Computed values

According to CHGNet 0.3.0 (machine-learned potential), TaV3O8 [C2/m] has a volume of the unit cell (Z = 2) of 261.2 Å³.
At the PET-OMAD-S (machine-learned potential) level, WGeO4 [Pnna] shows a unit-cell volume of 312.7 Å³ and a number of atoms in the cell of 24.
At the DFT (PBEsol) level, aluminium nitride [P-6m2] shows a unit-cell volume of 17.65 Å³ and a number of formula units Z of 1.
According to PET-OMAD-S (machine-learned potential), 15R-carborundum [R3m] has a unit cell volume (hexagonal axes) of 310.5 Å³, a number of formula units Z of 15 and a volume per atom of 10.35 Å³.
According to PET-MAD-S 1.6 (machine-learned potential), In2PSb [P-4m2] has a volume of the conventional unit cell of 120.2 Å³ and a number of atoms in the cell of 4.
According to DFT (PBE), Al3InAs4 [P-43m] has a volume of the unit cell (8 atoms) of 199.1 Å³.
According to optPBE-vdW, TiTaCu [P4/nmm] has a cell volume of 95.26 Å³ and a number of formula units Z of 2.
According to SG4, Hf3Ge2 [P4/mbm] has a unit cell volume of 183.3 Å³ and a number of formula units Z of 2.
At the DFT (PBEsol) level, Mo4Al2CN [P-31m] shows a unit cell volume of 308.9 Å³, a number of formula units Z of 3 and a volume per atom of 12.87 Å³.
According to HSE06 hybrid DFT, TiNb4 [Fmmm] has a cell volume V of 353.1 Å³ and a number of formula units Z of 4.
At the r2SCAN meta-GGA level, NiUS3 [Pnma] shows a unit cell volume (20 atoms) of 372.8 Å³.
At the r²SCAN+rVV10 level, Cs2PbTe4 [Pnma] shows a cell volume V of 1180 Å³ and a number of atoms in the cell of 28.
At the HSE06 hybrid DFT level, Na3Sr3P2Sb [P-62m] shows a cell volume V of 245.5 Å³ and a number of atoms in the cell of 9.
At the PET-OMat-S+D3(BJ) (machine-learned potential) level, In2AlGaS6 [R3] shows a unit cell volume (hexagonal axes, 30 atoms) of 590.0 Å³.
At the HSE06 hybrid DFT level, K3SeH [Pm-3m] shows a unit cell volume of 138.1 Å³, a number of formula units Z of 1 and a volume per atom of 27.62 Å³.
At the r2SCAN meta-GGA level, SrMg3Hf4O12 [R3] shows a unit cell volume (hexagonal axes, 60 atoms) of 724.2 Å³ and a volume per atom of 12.07 Å³.
At the DFT-LDA level, titanium(IV) selenide [P42/mnm] shows a cell volume V (Z = 2) of 128.1 Å³.
At the SevenNet-0 (machine-learned potential) level, Nb2CN [R-3m] shows a unit cell volume (hexagonal axes, 12 atoms) of 135.8 Å³.
According to PET-OMAD-S (machine-learned potential), Pt3B2 [R-3c] has a conventional cell volume (hexagonal axes, 30 atoms) of 362.8 Å³.
According to DFT (PBEsol), Cs2AgAuBr6 [I4/mmm] has a cell volume of 652.5 Å³ and a number of atoms in the cell of 20.
According to SCAN+rVV10, NiAs-type ScTe [P63/mmc] has a unit-cell volume of 101.9 Å³ and a number of formula units Z of 2.
According to DFT-LDA, Sr2ZrNbO6 [P4/mmm] has a conventional cell volume of 134.0 Å³, a number of atoms in the cell of 10 and a volume per atom of 13.40 Å³.
According to revTPSS, Ge4Si [I-4m2] has a unit cell volume of 450.4 Å³ and a number of atoms in the cell of 20.
According to r2SCAN meta-GGA, rock-salt ZrN [Fm-3m] has a unit cell volume of 96.48 Å³, a number of atoms in the cell of 8 and a volume per atom of 12.06 Å³.
At the r2SCAN meta-GGA level, Ho4Ga2AlSi2 [Cmcm] shows a unit cell volume (36 atoms) of 766.8 Å³ and a volume per atom of 21.30 Å³.
According to r2SCAN meta-GGA, Ta4MoAs4 [I4/m] has a unit cell volume of 328.3 Å³, a number of formula units Z of 2 and a volume per atom of 18.24 Å³.
At the SevenNet-0 (machine-learned potential) level, BiVCl6 [R-3] shows a volume of the unit cell (hexagonal axes, 24 atoms) of 646.8 Å³.
At the HSE03 level, LiCoSe2 [R-3m] shows a unit cell volume (hexagonal axes) of 201.6 Å³, a number of formula units Z of 3 and a volume per atom of 16.80 Å³.
According to r2SCAN meta-GGA, Pt2CuSi [Fm-3m] has a conventional cell volume of 215.8 Å³, a number of formula units Z of 4 and a volume per atom of 13.49 Å³.
At the PET-OMat-S (machine-learned potential) level, kesterite Ag2CdSnSe4 shows a conventional cell volume of 463.7 Å³ and a number of atoms in the cell of 16.
According to DFT (PBEsol), Ga4Al3PAs6 [R3m] has a volume of the conventional unit cell (hexagonal axes, 42 atoms) of 942.2 Å³.
At the DFT (PBE) level, yttrium oxide bromide [P4/nmm] shows a unit cell volume (Z = 2) of 139.9 Å³.